Computed values

amorphous Hf₀.₅₄Si₀.₂₈Al₀.₁₃Zr₀.₀₅Ox / r²SCAN+rVV10 (remark: a learned potential made the glass) / density (d) 6.343 g/cm3 / Young's modulus 111.094 GPa / ⟨CN_cation⟩ 5.351 / average bond length 1.969 Å / energy of formation -3.410 eV per atom
tetragonal La₅Co₂Sn (I4/mcm, tetragonal) / r2SCAN / theoretical density 6.81 g/cm3
tetragonal KN₃ / r2SCAN / theoretical density 2.06 g/cm3 / energy above the lowest-energy combination of other phases -30 meV atom⁻¹ / energy of cohesion 4.00 eV per atom; vs expt.: density 2.04 g/cm³ (293 K)
orthorhombic Na₄Au₂PAs (Amm2, orthorhombic) / HSE06 / theoretical density 5.504 g/cm3 / average nearest-neighbor distance 2.694 Å / cell length a 5.838 Å / cell parameter along the b axis 8.781 Å / c-axis lattice parameter 6.966 Å / mean distance between the arsenic site and the 2 closest atoms 2.509 Å
hexagonal RaAl₂O₄ (P6₃22, hexagonal) / r2SCAN / theoretical density 5.28 g/cm3 / energy above the lowest-energy combination of other phases -54 meV atom⁻¹ / energy of cohesion 6.15 eV per atom
amorphous Sn₀.₄₇In₀.₃₂Al₀.₂₁Ox / r²SCAN+rVV10 (remark: a learned potential made the glass) / density (d) 6.076 g/cm3 / Young's modulus 126.941 GPa / ⟨CN_cation⟩ 5.548 / average bond length 2.050 Å / energy of formation -2.035 eV per atom
orthorhombic Ta₃N₅ / r2SCAN / theoretical density 9.95 g/cm3 / energy above the lowest-energy combination of other phases -114 meV atom⁻¹ / energy of cohesion 7.25 eV per atom; vs expt.: density 9.85 g/cm³
amorphous Si₀.₅₄La₀.₄B₀.₀₆Ox / r²SCAN+rVV10 (remark: a learned potential made the glass) / density (d) 4.246 g/cm3 / Young's modulus 70.9 GPa / ⟨CN_cation⟩ 5.27 / average bond length 2.112 Å / energy of formation -3.30 eV per atom
NbBO4 (I41/amd) / r2SCAN / theoretical density 5.23 g/cm3 / energy above the lowest-energy combination of other phases -53 meV atom⁻¹ / energy of cohesion 6.80 eV per atom; vs expt.: density 5.27 g/cm³ (zircon type, X-ray density)
hexagonal Bi₂Ta₆O₁₉ (P6₃/mcm, hexagonal) / r2SCAN (remark: elastically unstable) / theoretical density 8.65 g/cm3
trigonal MnPtAsO₆ (P-31c, trigonal) / r2SCAN / theoretical density 7.61 g/cm3 / energy above the lowest-energy combination of other phases 54 meV atom⁻¹ / energy of cohesion 4.46 eV per atom
monoclinic V₄Fe (C2/m, monoclinic) / r2SCAN / theoretical density 6.80 g/cm3